Simulation summary

Bi$_{2}$CuPdO$_{6}$ (space group P2$_{1}$/c)
functional: r2SCAN+U
ΔH$_{f}$: -1.00 eV atom⁻¹